Computed values

UGa2 in P6/mmm by r2SCAN meta-GGA -> permittivity at 633 nm (ε1) 8.5, permittivity at 633 nm (ε2) 23